First-principles data

crystal  symmetry  method  remark  result
Cu7AgP4  P-43m  DFT (PBEsol)  -  conventional cell volume 165.4 Å³; number of atoms in the cell 12
Co2Al13Zn  Amm2  PET-OMat-S (machine-learned potential)  doubtful: it relaxed to a cell whose proportions differ from the given one's by over 8%  cell volume (Z = 2) 481.2 Å³
Ba3Pb2SnS6  C2  PET-MAD-S 1.6 (machine-learned potential)  -  cell volume (Z = 2) 725.3 Å³
PtIn5  I4/mcm  DFT (PBEsol)  -  unit cell volume (Z = 4) 542.8 Å³; volume per atom 22.62 Å³
CrAl  Fd-3m  rMS-RPBEl  -  cell volume V 220.6 Å³; number of atoms in the cell 16
Ca3Ag2Al  Cmmm  WC  -  cell volume V (12 atoms) 293.7 Å³; volume per atom 24.47 Å³
LuAsO4  I4_1/amd  r2SCAN meta-GGA  -  unit cell volume 303.8 Å³; number of formula units Z 4; volume per atom 12.66 Å³
ZrV2O6  Pnma  r2SCAN+U  -  unit cell volume (36 atoms) 371.5 Å³; volume per atom 10.32 Å³
ZnInNO  Pca2_1  MACE-MPA-0 (machine-learned potential)  -  unit-cell volume 228.5 Å³; number of atoms in the cell 16
K2CdTe2  Ibam  PET-MAD-S 1.6 (machine-learned potential)  -  conventional cell volume (20 atoms) 761.5 Å³
ZrIr2Pt  Cmmm  HSE06 hybrid DFT  -  unit cell volume (8 atoms) 123.7 Å³; volume per atom 15.46 Å³
BaCa2(AsO4)2  R-3  r2SCAN meta-GGA  -  unit cell volume (hexagonal axes) 527.3 Å³; number of formula units Z 3